{"compound": "Mg6In2N", "space_group": "No. 123", "method": "phonons alone in r2SCAN, at 300 K", "electron mean free path λ at room temperature (r2SCAN, with any SOC correction) [nm]": 13.2, "phonon contribution to the electrical resistivity at room temperature [uOhm cm]": 12.65}
{"compound": "Y4ZrN5", "space_group": "No. 87", "method": "phonons alone in r2SCAN, at 300 K", "electron mean free path λ at room temperature (r2SCAN, with any SOC correction) [nm]": 10.8, "phonon contribution to the electrical resistivity at room temperature [uOhm cm]": 23.08}
{"compound": "Nb2CH", "space_group": "P3m1", "method": "phonons alone in r2SCAN, at 300 K", "electron mean free path λ at room temperature (r2SCAN, with any SOC correction) [nm]": 11.1, "resistivity due to phonon scattering at room temperature, calculated with the r2SCAN functional and any correction for spin-orbit interaction [uOhm cm]": 10.89}
{"compound": "Pt7Sb", "space_group": "No. 225", "method": "the Boltzmann equation for a metal (on r2SCAN's electron-phonon coupling, with PBEsol's spin-orbit correction)", "electron mean free path λ at room temperature (r2SCAN, with any SOC correction) [nm]": 2.6, "resistivity due to phonon scattering at room temperature, calculated with the r2SCAN functional and any correction for spin-orbit interaction [uOhm cm]": 70.98, "r2SCAN square-wire resistivity ρ (w = 8 nm, T = 300 K, any SOC correction included) [uOhm cm]": 83.4, "r2SCAN Drude scattering time τ of electrons at room temperature, including any SOC correction [fs]": 6.9, "resistivity along the most resistive direction divided by that along the least resistive (r²SCAN, any spin-orbit correction included)": 1.00, "phonon-limited resistivity at room temperature along the most conductive direction (r2SCAN, with any spin-orbit correction) [uOhm cm]": 70.98}